{"formula": "VSnS3Te", "sg": "P3m1, no. 156", "xc": "r²SCAN+rVV10", "remark": "another spin order may be lower", "magnetic moment per formula unit [μB]": 1.30}
{"formula": "TiBiSe2", "sg": "P-6m2, no. 187", "xc": "HSE06", "remark": "another spin order may be lower", "net magnetic moment per formula unit [μB]": 0.94}
{"formula": "Ba2Ca2Bi2S", "sg": "I4/mmm, no. 139", "xc": "r²SCAN+rVV10", "magnetic moment per formula unit [μB]": 0.00}
{"formula": "NaScO2", "sg": "I41/amd", "xc": "r2SCAN", "net magnetic moment [μB per formula unit]": 0.00}